| Compound | Symmetry | System | Method | Remark | Result |
|---|---|---|---|---|---|
| Yb2Cd(BO3)2 | C2/m | - | HSE06 | - | calculated band gap E_g 1.27 eV |
| Re3S5Se | P3m1 | - | LDA | doubtful: it includes the strain energy of another functional's geometry | formation enthalpy -0.38 eV atom⁻¹ |
| Zn2Mo3O8 | P63mc | - | r²SCAN+U | - | maximum thickness-shear electromechanical coupling coefficient k² 0.2 %; maximum e_31,f 0.17 C m⁻²; maximum harvesting FOM (e_31,f)²/(ε_0ε_r) 0.4 GPa |
| Ti2W3Ni | C2 | - | r2SCAN | - | lattice parameter along the a axis 5.247 Å; b 8.017 Å; length of lattice vector c 5.054 Å; ρ_calc 12.70 g/cc; mean NN distance 2.613 Å; angle β between the conventional lattice vectors a and c 119.7 ° |
| Zn2WO4 | C2/c | temperature: 300 K | r²SCAN+U | - | κ_lat 1.6 W/mK; monoisotopic lattice thermal conductivity 1.6 W/mK; phonon thermal conductivity for a grain size of 100 nm 1.4 W/mK; lattice contribution to the thermal diffusivity 0.67 mm²/s; volumetric heat capacity at constant volume 2.44 MJ/(m³ K); heat-capacity-weighted mean anharmonic linewidth relative to frequency (%) 7.4 |
| CuGaSnSe4 | I-4 | - | r²SCAN and r²SCAN+rVV10 | signs depend on the cell's orientation | clamped-ion electro-optic coefficient r41 4.80 pm/V; clamped-ion electro-optic coefficient r63 4.94 pm/V; clamped-ion electro-optic coefficient r51 -1.20 pm/V; clamped-ion electro-optic coefficient r13 -1.23 pm/V |
| WNiB | Pnma | - | r2SCAN | - | imaginary part of the interband dielectric function at 3 eV 21; imaginary part of the interband dielectric function at 5 eV 11 |
| Na3PTe4 | I-43m | - | r²SCAN+rVV10 | - | real part ε_1 of the complex permittivity for 633 nm light 11; imaginary part of the relative permittivity at 633 nm 2.0 |